compound & space group & theory & remark & result \\
\hline
monoclinic Fe$_{4}$NiPd$_{3}$B$_{8}$ & Cm & DFT-PBE & - & conventional cell volume (32 atoms) 282.6 Å³ \\
PbHgTe2 & P4/mmm & r2SCAN+rVV10 & - & conventional cell volume 124.6 Å³; number of formula units Z 1; volume per atom 31.14 Å³ \\
Ca2Ni3As & R-3m & DFT (r2SCAN) & - & conventional cell volume (hexagonal axes) 285.8 Å³; number of formula units Z 3 \\
Ag & Im-3m & WC & - & conventional cell volume 33.74 Å³; number of atoms in the cell 2; volume per atom 16.87 Å³ \\
CoMo & Pm-3m & DFT-PBEsol & not the ground state & conventional cell volume 26.05 Å³; number of atoms in the cell 2 \\
Ca2Ag2CTe & P-6m2 & DFT-PBE & - & conventional cell volume 137.5 Å³; number of atoms in the cell 6 \\
Nb5B3 & P2/m & DFT (r2SCAN) & - & conventional cell volume 837.8 Å³; number of atoms in the cell 64; volume per atom 13.09 Å³ \\
monoclinic Li$_{2}$FeF$_{5}$ & C2/c & r2SCAN+U & - & conventional cell volume (32 atoms) 334.4 Å³ \\
LiSrBi & P63/mmc & DFT-PBE & - & conventional cell volume (Z = 2) 179.5 Å³ \\
orthorhombic CaZn$_{2}$Sb$_{2}$ & Amm2 & DFT-PBEsol & - & conventional cell volume 248.2 Å³; number of atoms in the cell 10 \\
tetragonal Sr$_{2}$HfTiO$_{6}$ & P4/mmm & DFT-PBEsol & - & conventional cell volume (10 atoms) 128.1 Å³; volume per atom 12.81 Å³ \\
CoI3 & C2/m & r2SCAN+rVV10 & - & conventional cell volume 494.9 Å³; number of atoms in the cell 16; volume per atom 30.93 Å³ \\